Simulation summary

formula & space group & system & theory & remark & result \\
\hline
Hf4SiC2Sb & P-6m2 & - & r2SCAN & - & absorptive part of the interband relative permittivity at 3 eV 12; absorptive part of the interband relative permittivity at 5 eV 9.0 \\
monoclinic Ba$_{2}$Y$_{2}$O$_{5}$ & C2/m & at 300 K & r2SCAN & - & lattice thermal conductivity (k$_{L}$) 4.7 W/(m K); monoisotopic lattice thermal conductivity 4.7 W/(m K); lattice thermal conductivity at a crystallite size of 100 nm 3.1 W/(m K); phonon thermal diffusivity 2.3 mm²/s; heat capacity at constant volume (C$_{v}$) 2.06 MJ/(m³ K); heat-capacity-weighted mean anharmonic linewidth relative to frequency (%) 3.0 \\
tetragonal magnesium gallate (MgGa$_{2}$O$_{4}$) & P4$_{1}$22 & v$_{O}$, site 8d at 0.01 0.26 0.75 & r²SCAN with HSE06 band edges & further charges may be stable & emission FWHM at 300 K for hole capture in charge state +1 0.74 eV \\
tetragonal ScRu$_{5}$Ga$_{4}$ & P4/mmm & - & r2SCAN & - & V/N 14.1 Å³ per atom \\